Simulation summary

At the HSE level, Cu2CdSnS2Te2 (Fmm2, no. 42) (at 0.5 gigapascals) shows a calculated band gap of 0.57 eV.
According to HSE, AgZn2GaS4 (I-42m, no. 121) has a calculated band gap of 2.77 eV.
According to r²SCAN+D3(BJ), YSeCl (Pmmn) has a calculated band gap of 2.70 eV.
At the r²SCAN level, BaMg3Si2 (C2/m) shows a calculated band gap of 0.00 eV.
At the rVV10 level, a free-standing 2D crystal of GeBi2Se4 (R-3m, no. 166) (2 layers thick) shows a calculated band gap of 0.48 eV.
According to HSE, Al2Se2ICl (Cm, no. 8) has a calculated band gap of 2.82 eV.
According to HISS, RhPSe (P213, no. 198) has a calculated band gap of 2.27 eV.
At the DD-r²SCANH level, C22H16N2 (P21/c, no. 14) shows a calculated band gap of 3.77 eV.
At the HSE level, PmSeCl (P21/m, no. 11) (remark: 4f levels left out) shows a calculated band gap of 2.99 eV.
According to r²SCAN, EuSb2O4Cl (P4/mmm) has a calculated band gap of 0.13 eV.
According to HISS, Y2Ni4AlGe3 (P-4m2, no. 115) (uniaxial strain ∥ [100]: +1.5%) has a calculated band gap of 0.00 eV.
At the evGW0@r²SCAN level, Na2ZnSnSe4 (I-42m, no. 121) (at 2 gigapascals) shows a calculated band gap of 3.00 eV.